{"compound": "Sn7Si5", "space_group": "P3m1", "method": "PET-OMAD-S (machine-learned potential)", "volume of the conventional unit cell [Å³]": 335.1, "number of formula units Z": 1}
{"compound": "C3H3MnNaO6", "space_group": "P213", "method": "r2SCAN+U+rVV10", "unit cell volume (Z = 4) [Å³]": 744.8}
{"compound": "cubic Laves phase UIr2", "method": "PBE", "unit cell volume (Z = 8) [Å³]": 426.5}
{"compound": "Mn5Fe2Ni3", "space_group": "P4/mmm", "method": "PBEsol", "unit cell volume (10 atoms) [Å³]": 113.2}
{"compound": "IrPt2Al2", "space_group": "P-3m1", "method": "PBEsol", "cell volume (Z = 1) [Å³]": 75.00}
{"compound": "SrRh2SiGe", "space_group": "I4mm", "method": "HSE06", "cell volume [Å³]": 183.1, "number of formula units Z": 2, "volume per atom [Å³]": 18.31}
{"compound": "Lu2CSe", "space_group": "R-3m", "method": "rev-vdW-DF2", "unit cell volume (hexagonal axes, Z = 3) [Å³]": 220.3}
{"compound": "stannite-type Cu2CdSiTe4", "method": "SevenNet-l3i5 (machine-learned potential)", "unit cell volume [Å³]": 458.5, "number of formula units Z": 2}
{"compound": "ZnAlAsSe", "space_group": "Pmn21", "method": "r2SCAN", "unit-cell volume [Å³]": 182.0, "number of atoms in the cell": 8}
{"compound": "calcite-type InBO3", "space_group": "R-3c", "method": "PET-OMat-S (machine-learned potential)", "volume of the conventional unit cell (hexagonal axes) [Å³]": 326.9, "number of atoms in the cell": 30}
{"compound": "Pb2Ge3", "space_group": "R-3m", "method": "PET-MAD-S 1.6 (machine-learned potential)", "remark": "doubtful: it relaxed to a cell whose proportions differ from the given one's by over 8%", "unit-cell volume (hexagonal axes) [Å³]": 894.7, "number of atoms in the cell": 30}
{"compound": "Ti5Ru", "space_group": "P4/mmm", "method": "r2SCAN", "volume of the conventional unit cell [Å³]": 98.15, "number of atoms in the cell": 6}
{"compound": "MgZn3S2Se2", "space_group": "R3m", "method": "PBEsol", "conventional cell volume (hexagonal axes, 24 atoms) [Å³]": 519.5}
{"compound": "Ba2Zn", "space_group": "I4/mmm", "method": "OFR2", "unit cell volume [Å³]": 248.2, "number of formula units Z": 2}
{"compound": "SnZnGe2O6", "space_group": "C2/c", "method": "r2SCAN", "unit cell volume [Å³]": 585.7, "number of atoms in the cell": 40}
{"compound": "Na2LiAu3", "space_group": "P63/mmc", "method": "r2SCAN", "conventional cell volume [Å³]": 230.3, "number of formula units Z": 2, "volume per atom [Å³]": 19.19}
{"compound": "ZrTi2TaN4", "space_group": "P4mm", "method": "PBEsol", "unit-cell volume (8 atoms) [Å³]": 82.33}
{"compound": "Cs2Na2MgCd3Sb4", "space_group": "Cm", "method": "PBEsol", "volume of the unit cell [Å³]": 760.2, "number of formula units Z": 2, "volume per atom [Å³]": 31.67}
{"compound": "NbRu5Al4", "space_group": "P4/mmm", "method": "BLYP", "unit cell volume (10 atoms) [Å³]": 148.3}
{"compound": "MgTlAsCl6", "space_group": "P312", "method": "LDA", "cell volume V [Å³]": 240.0, "number of atoms in the cell": 9}
{"compound": "Heusler Cu2NiSn", "method": "PBE", "volume of the unit cell (16 atoms) [Å³]": 225.1}
{"compound": "SrAg2PbCl6", "space_group": "R-3", "method": "PBEsol", "unit cell volume (hexagonal axes, Z = 3) [Å³]": 846.2}
{"compound": "TiTaCSi", "space_group": "Pmm2", "method": "r2SCAN", "cell volume [Å³]": 111.6, "number of formula units Z": 2, "volume per atom [Å³]": 13.95}
{"compound": "Mn3SiGe", "space_group": "R-3m", "method": "PET-OMat-S (machine-learned potential)", "volume of the conventional unit cell (hexagonal axes) [Å³]": 399.7, "number of formula units Z": 6}
{"compound": "PdRh2", "space_group": "I4/mmm", "method": "r2SCAN", "unit cell volume [Å³]": 84.81, "number of atoms in the cell": 6, "volume per atom [Å³]": 14.14}
{"compound": "AgZnInSe3", "space_group": "Cm", "method": "PBEsol", "unit cell volume (12 atoms) [Å³]": 307.2}
{"compound": "Ni8CrGe7Te8O48", "space_group": "C2", "method": "r2SCAN+U", "unit cell volume [Å³]": 1529, "number of formula units Z": 2}
{"compound": "Magnéli phase V5O9", "method": "r2SCAN+U", "conventional cell volume (Z = 2) [Å³]": 283.6}
{"compound": "BaSrHf2O6", "space_group": "Amm2", "method": "r2SCAN", "remark": "doubtful", "cell volume (20 atoms) [Å³]": 282.7}
{"compound": "SmCo2B2", "space_group": "I4/mmm", "method": "r2SCAN", "unit cell volume [Å³]": 122.6, "number of formula units Z": 2}
{"compound": "HoCu3CrTi3O12", "space_group": "P1", "method": "r2SCAN+U", "unit cell volume (Z = 1) [Å³]": 215.2, "volume per atom [Å³]": 10.76}
{"compound": "CaCuP", "space_group": "P63/mmc", "method": "r2SCAN", "cell volume V (Z = 2) [Å³]": 110.0, "volume per atom [Å³]": 18.33}